K9(CN2)4(N3) (P1, no. 1), start: HSE06 | derived from G0W0@HSE06 | E_g(G0W0) − E_g(HSE06) 1.88 eV
Sc2AlO3N (R3m, no. 160), start: HSE06 | derived from G0W0@HSE06 | E_g(G0W0) − E_g(HSE06) 0.87 eV